DFT results

With r²SCAN + spin-orbit coupling, we obtain for ordered W0.5Mo0.5Te0.5Se1.5 [#187] a SOC-induced valence-band spin splitting of 61 meV, a coefficient α of the SOC-induced valence-band spin splitting of 0.80 eV Å and a conduction band spin-splitting energy of 20 meV. With r²SCAN + spin-orbit coupling, we obtain for MoBi2O6 [#61] a SOC-induced valence-band spin splitting of 0.00 meV, a coefficient α of the SOC-induced valence-band spin splitting of 0.00 eV Å, a conduction band spin-splitting energy of 0.00 meV and a spin-splitting coefficient α for conduction electrons of 0.00 eV Å.